{"compound": "rock-salt CTa", "space_group": "Fm-3m, No. 225", "method": "GGA-PBEsol", "cell volume (Z = 4) [Å³]": 87.53}
{"compound": "lead tin zinc telluride PbSn2ZnTe4", "space_group": "P4mm, No. 99", "method": "GGA-PBEsol", "cell volume [Å³]": 238.3, "number of atoms in the cell": 8}
{"compound": "cubic perovskite BaO3Sn", "method": "GGA-PBEsol", "cell volume [Å³]": 70.10, "number of formula units Z": 1}
{"compound": "NaCl-type HgO", "method": "GGA-PBEsol", "cell volume [Å³]": 113.9, "number of atoms in the cell": 8}
{"compound": "Hf4GaP", "space_group": "I422", "method": "r²SCAN+D3(BJ)", "cell volume (12 atoms) [Å³]": 219.4, "volume per atom [Å³]": 18.28}
{"compound": "TiNbPd4 intermetallic", "space_group": "Cmmm, No. 65", "method": "PET-MAD-S 1.6 (machine-learned potential)", "cell volume (Z = 2) [Å³]": 187.4}
{"compound": "Sc6Ni2Sn intermetallic", "space_group": "Immm, No. 71", "method": "r²SCAN", "cell volume (36 atoms) [Å³]": 738.0}
{"compound": "CoLiO6SiV", "space_group": "C2, No. 5", "method": "r²SCAN+U", "cell volume [Å³]": 452.0, "number of formula units Z": 4}
{"compound": "C5PbSi4", "space_group": "P3m1, No. 156", "method": "r²SCAN", "cell volume (10 atoms) [Å³]": 117.4}
{"compound": "cesium lithium gallium fluoride Cs2LiGa3F12", "space_group": "R-3m, No. 166", "method": "r²SCAN", "cell volume (hexagonal axes) [Å³]": 797.6, "number of atoms in the cell": 54}
{"compound": "cesium yttrium hydride Cs3YH6", "space_group": "P21/c, No. 14", "method": "GGA-PBE", "cell volume [Å³]": 519.2, "number of formula units Z": 2, "volume per atom [Å³]": 25.96}
{"compound": "lead silicide Pb5Si3", "space_group": "Amm2, No. 38", "method": "HSE", "cell volume [Å³]": 514.8, "number of formula units Z": 2}
{"compound": "lithium iron titanium oxide LiFeTi2O6", "space_group": "R3, No. 146", "method": "r²SCAN", "remark": "not the ground state", "cell volume (hexagonal axes) [Å³]": 301.3, "number of formula units Z": 3}
{"compound": "Ce2O2S", "space_group": "P-3m1, No. 164", "method": "GGA-PBEsol", "cell volume [Å³]": 88.22, "number of formula units Z": 1}
{"compound": "PtIr3Sn4", "space_group": "R3", "method": "PET-OMat-S (machine-learned potential)", "cell volume (hexagonal axes, 24 atoms) [Å³]": 448.9}
{"compound": "K3As7", "space_group": "P-1", "method": "r²SCAN+rVV10", "cell volume (Z = 2) [Å³]": 632.2, "volume per atom [Å³]": 31.61}
{"compound": "alpha-quartz GeO2", "method": "PW91", "cell volume (9 atoms) [Å³]": 126.0}
{"compound": "scandium hafnium platinum germanide ScHf6Pt7Ge7", "space_group": "R3, No. 146", "method": "r²SCAN", "cell volume (hexagonal axes) [Å³]": 1217, "number of atoms in the cell": 63, "volume per atom [Å³]": 19.31}
{"compound": "C2NbSi", "space_group": "P3m1, No. 156", "method": "PET-OMat-S (machine-learned potential)", "cell volume (Z = 5) [Å³]": 249.6, "volume per atom [Å³]": 12.48}
{"compound": "cesium copper tin telluride Cs2Cu2SnTe4", "space_group": "C222, No. 21", "method": "HSE", "cell volume [Å³]": 627.6, "number of atoms in the cell": 18}
{"compound": "HfSi2C3", "space_group": "P3m1", "method": "r²SCAN", "cell volume [Å³]": 145.7, "number of atoms in the cell": 12}
{"compound": "RhCuAl4 intermetallic", "space_group": "I422, No. 97", "method": "GGA-PBEsol", "cell volume [Å³]": 178.6, "number of atoms in the cell": 12}
{"compound": "TiZrC2", "space_group": "P4/mmm", "method": "r²SCAN", "cell volume [Å³]": 46.86, "number of formula units Z": 1}
{"compound": "HfO8Si2Th", "space_group": "I-4m2, No. 119", "method": "r²SCAN+rVV10", "cell volume (24 atoms) [Å³]": 288.8}
{"compound": "PdSe2", "space_group": "P63/mmc", "method": "r²SCAN+D3(BJ)", "cell volume (Z = 2) [Å³]": 125.0}
{"compound": "Ti2S3Se", "space_group": "P3m1", "method": "PBE+rVV10L", "cell volume (6 atoms) [Å³]": 121.2, "volume per atom [Å³]": 20.20}
{"compound": "Ca2MgAu7 intermetallic", "space_group": "P-4m2, No. 115", "method": "r²SCAN", "cell volume [Å³]": 212.2, "number of atoms in the cell": 10}
{"compound": "KCdSb", "space_group": "P4/nmm", "method": "r²SCAN+D4", "cell volume [Å³]": 190.0, "number of formula units Z": 2}
{"compound": "strontium iron aluminum selenide SrFeAlSe4", "space_group": "P4/nbm, No. 125", "method": "GGA-PBEsol", "cell volume [Å³]": 357.6, "number of formula units Z": 2}
{"compound": "samarium cobalt nickel silicide Sm2Co6NiSi4", "space_group": "R-3m, No. 166", "method": "GGA-PBE", "cell volume (hexagonal axes, 39 atoms) [Å³]": 629.5}
{"compound": "strontium iridium boride SrIr12B6", "space_group": "R-3m, No. 166", "method": "r²SCAN", "cell volume (hexagonal axes) [Å³]": 742.1, "number of formula units Z": 3}
{"compound": "SrSO4·H2O", "space_group": "P32, No. 145", "method": "r²SCAN+rVV10", "cell volume [Å³]": 303.5, "number of formula units Z": 3}